Computed values

[r²SCAN] SrIr2In2 intermetallic in I4/mmm, tetragonal: energy above hull (E_hull) = 0.0 meV atom⁻¹, atomisation energy per atom = 4.59 eV per atom, DOS at the Fermi level = 0.39 per eV per atom, unenhanced Sommerfeld coefficient γ = 4.60 mJ/(mol K²), density ρ = 10.37 g/cm3, formation energy per atom including spin-orbit coupling = -0.414 eV per atom
[r²SCAN] La2NiAu intermetallic in P2_1/m, monoclinic: energy above hull (E_hull) = 30 meV atom⁻¹, atomisation energy per atom = 4.54 eV per atom, DOS at the Fermi level = 0.79 per eV per atom, unenhanced Sommerfeld coefficient γ = 7.44 mJ/(mol K²), density ρ = 8.69 g/cm3, formation energy per atom including spin-orbit coupling = -0.572 eV per atom
[r²SCAN] LaMgCu10 intermetallic in Pmmm, orthorhombic: energy above hull (E_hull) = 37 meV atom⁻¹, atomisation energy per atom = 3.80 eV per atom, DOS at the Fermi level = 0.39 per eV per atom, unenhanced Sommerfeld coefficient γ = 11.2 mJ/(mol K²), density ρ = 7.61 g/cm3
[r²SCAN] LaCuZn intermetallic in C2/m, monoclinic: energy above hull (E_hull) = 12 meV atom⁻¹, atomisation energy per atom = 3.38 eV per atom, DOS at the Fermi level = 0.54 per eV per atom, unenhanced Sommerfeld coefficient γ = 3.78 mJ/(mol K²), density ρ = 7.13 g/cm3